Task: estimate the PBEsol+DMFT result for tetragonal Sc<sub>4</sub>FeZn<sub>3</sub> (space group P4/mmm).
Answer: electronic heat capacity coefficient γ 14.160 mJ/(mol K²)

Task: estimate the r2SCAN meta-GGA result for orthorhombic Sc<sub>3</sub>Mn<sub>2</sub>PtGe<sub>3</sub> (space group Amm2).
Answer: energy above hull 0.0 meV/atom, cohesive energy 4.84 eV/atom, states at Fermi level 0.37 per eV per atom, unenhanced Sommerfeld coefficient 7.92 mJ/(mol K²), density 7.06 g/cm³ and formation energy with spin-orbit coupling -0.847 eV/atom

Q: What does r2SCAN meta-GGA give for Sr2Pd5Cu2Bi (space group P4/mbm)?
A: The energy above hull is 18 meV/atom, the cohesive energy is 3.91 eV/atom, the states at Fermi level is 0.20 per eV per atom, the unenhanced Sommerfeld coefficient is 4.8 mJ/(mol K²), the density is 9.21 g/cm³ and the formation energy with spin-orbit coupling is -0.473 eV/atom.

Q: What does r2SCAN+U give for monoclinic Ba<sub>2</sub>Ni<sub>2</sub>ClF<sub>7</sub> (space group P2<sub>1</sub>/m)?
A: The isochoric heat capacity (50 K) is 64 J/(mol K), the isochoric heat capacity (100 K) is 150 J/(mol K), the isochoric heat capacity (200 K) is 236 J/(mol K), the isochoric heat capacity (298 K) is 266 J/(mol K), the isochoric heat capacity (600 K) is 290 J/(mol K) and the isochoric heat capacity (1000 K) is 296 J/(mol K).

Q: What does r2SCAN meta-GGA give for HfIr2Pd (space group P4/mmm)?
A: The energy above hull is 85 meV/atom, the cohesive energy is 6.95 eV/atom, the states at Fermi level is 0.56 per eV per atom, the unenhanced Sommerfeld coefficient is 5.32 mJ/(mol K²), the density is 18.01 g/cm³ and the formation energy with spin-orbit coupling is -0.775 eV/atom.

Task: estimate the r2SCAN meta-GGA result for SrTiF6·2H2O (space group P21/c).
Answer: vibrational entropy (50 K) 31 J/(mol K), vibrational entropy (100 K) 91 J/(mol K), vibrational entropy (200 K) 203 J/(mol K), vibrational entropy (298 K) 291 J/(mol K), vibrational entropy (600 K) 477 J/(mol K) and vibrational entropy (1000 K) 630 J/(mol K)

Q: What does r2SCAN+rVV10 give for cubic Cs<sub>3</sub>SbO<sub>3</sub> (space group P2<sub>1</sub>3)?
A: The vibrational entropy (50 K) is 55.3 J/(mol K), the vibrational entropy (100 K) is 123.2 J/(mol K), the vibrational entropy (200 K) is 212.8 J/(mol K), the vibrational entropy (298 K) is 273.0 J/(mol K), the vibrational entropy (600 K) is 387.1 J/(mol K) and the vibrational entropy (1000 K) is 474.6 J/(mol K).

Task: estimate the r2SCAN meta-GGA result for Ni4Au2Ge7 (space group C2/m).
Answer: energy above hull 32 meV/atom, cohesive energy 4.18 eV/atom, states at Fermi level 0.29 per eV per atom, unenhanced Sommerfeld coefficient 8.7 mJ/(mol K²), density 9.31 g/cm³ and formation energy with spin-orbit coupling -0.132 eV/atom